Simulation summary

With DFT-r2SCAN, we obtain for the (2 0 -1) surface of NiCoSr₂Ge₂N (space group Cm, no. 8) a surface energy of 0.61 J/m². With DFT-HSE06, we obtain for Al₂InSb₃ (space group I-4m2, no. 119) a volume of 31.1 Å³ per atom. With DFT-r2SCAN, we obtain for Ti2Rh6B (space group Fm-3m) an electron phonon coupling lambda of 0.31, a three lowest branches share of lambda of 14 %, a superconducting temperature of 0.00 K, a superconducting temperature anisotropic of 0.00 K, a Sommerfeld coefficient with phonon enhancement of 15 mJ/(K² mol of formula units) and a states of both spins at Fermi level of 0.54 per eV per atom. With MACE-MPA-0 (machine-learned potential), we obtain for Pt₇Co₂ (space group P-31m, no. 162) a shear modulus (Hill average) of 79.42 GPa, a Young's modulus (Hill average) of 215.7 GPa, an elastic constant C11 of 377.0 GPa, an elastic constant C12 of 206.5 GPa, an elastic constant C13 of 182.6 GPa and an elastic constant C33 of 386.3 GPa. Calculations on ZrSc₇ (space group Pmm2, no. 25) with DFT-r2SCAN (remark: metallic, and in good metals electrons carry most of the heat) yield a bulk over shear modulus of 1.60, a longitudinal sound speed of 5.72 km/s, a transverse sound speed of 3.34 km/s, a mean sound speed of 3.71 km/s, a Debye temperature of 379 K and a minimum lattice thermal conductivity of 0.81 W/(m K). With DFT-HSE06, we obtain for ZrTiSi2 (space group Pmn21) a calculated band gap of 0.00 eV. With DFT-r2SCAN, we obtain for In₃PtMg₃ (space group P6₃/mmc, no. 194) a plasma frequency of 5.69 eV, a rms Fermi velocity of 9.18 ×10⁵ m/s, a resistivity times mean free path of 14.4 ×10⁻¹⁶ Ω m², a lowest plasma frequency of 5.26 eV, a highest plasma frequency of 6.45 eV and a resistivity times mean free path along best axis of 11.7 ×10⁻¹⁶ Ω m². Calculations on ZrCeGe₂O₈ (space group I-4m2, no. 119) with DFT-HSE06 yield a calculated least direct gap of 3.79 eV, a calculated band gap with spin-orbit coupling of 3.62 eV and a calculated least direct gap with spin-orbit coupling of 3.66 eV. Calculations on the (100) surface of NH4K5Zn4Sn5S17 (space group I-4m2) (ending in S over 2 K, Sn and ZnS5) with r2SCAN+rVV10 yield an outer atoms move out from slab middle (S) of 0.08 Å. With rSCAN, we obtain for a neutral Ru monovacancy in RuCaB (space group P4/nmm, no. 129) (relative to the pure elements, supercell of 24 atoms) (remark: doubtful: it includes the strain energy of another functional's geometry) a formation energy of 2.79 eV. With r2SCAN+rVV10, we obtain for PrBr₂ (space group R3m, no. 160) (remark: 4f levels left out) an energy above hull of 2 meV/atom, a density of 5.15 g/cm³ and a net moment without 4f moments of 1 μB per formula unit. Calculations on RhNb₃ (space group Pm-3n, no. 223) with DFT-r2SCAN yield an elastic constant (C11) of 404 GPa, an elastic constant (C12) of 118 GPa and an elastic constant (C44) of 70.9 GPa. Calculations on electrons in Ag8Te3Se (space group P1) with r2SCAN + SOC (remark: The undoped crystal's own electrons and holes change the coefficient by 10 μV/K or more up to 10¹⁹ per cm³ at 600 K and up to 10¹⁹ at 900 K, and the second set's often at heavier doping and lower temperature too. Those values hang on the gap, and on giving electrons and holes the same relaxation time. r2SCAN usually makes a gap too narrow. HSE06 gives these bands a gap of 0.56 eV) yield a Seebeck coefficient at 900 K (doping 1e+18 per cm³) of -122 μV/K, a Seebeck coefficient at 900 K (doping 1e+19 per cm³) of -160 μV/K and a Seebeck coefficient at 900 K (doping 1e+20 per cm³) of -101 μV/K. Calculations on K2SnBr6 (space group P21/c) with r2SCAN + SOC yield a r2SCAN gap with the coupling of 2.09 eV. With DFT-r2SCAN, we obtain for AuY₃ (space group Pnma, no. 62) a formation energy of -0.51 eV per atom. With DFT-r2SCAN, we obtain for YbTlS₂ (space group R-3m, no. 166) a percent change of axes for 1 percent of volume (a) of 0.32 and a percent change of axes for 1 percent of volume (c) of 0.35. Calculations on the (001) surface of Cs3(HSeO4)(SeO4) (space group P21/m) (ending in O over Cs, from the bulk band edges) with DFT-r2SCAN yield a surface electron affinity of 1.74 eV. Calculations on In₆Ni₃Pr (space group Pmmn, no. 59) with DFT-r2SCAN yield an elastic constant (C11) of 151 GPa, an elastic constant (C12) of 68.2 GPa, an elastic constant (C13) of 52.0 GPa, an elastic constant (C22) of 145 GPa, an elastic constant (C23) of 58.3 GPa and an elastic constant (C33) of 132 GPa. Calculations on RhScTe (space group F-43m, no. 216) with DFT-HSE06 yield a calculated band gap of 0.99 eV. With DFT-PBEsol, we obtain for Re₃TiS₆Te₂ (space group P3m1, no. 156) a density of states within about 0.4 eV of the Fermi level of 0.649 states/eV per atom and a largest spin moment on one atom of 0.000 μB. With DFT-r2SCAN, we obtain for Ga₃RuSc₂ (space group P6₃/mmc, no. 194) a mean Bader charge (Sc) of 1.48 e, a mean Bader charge (Ru) of -1.43 e and a mean Bader charge (Ga) of -0.51 e. With r2SCAN, against HSE06's band edges, we obtain for interstitial Se in Sr2SnO4 (space group Cmce) a defect's donor level, below the conduction-band bottom of 2.72 eV, a defect's acceptor level, above the valence-band top of 3.44 eV and a defect's deepest level, from the nearer band edge of 1.89 eV. With r2SCAN+U, we obtain for SrEu2NpO6 (space group C2/m) a states at the Fermi level of 1.03 per eV per atom. Calculations on GaPt₆Ge (space group I-42m, no. 121) (-1.6% equibiaxial strain in (001)) with DFT-HSE06 yield a volume of 14.8 Å³ per atom.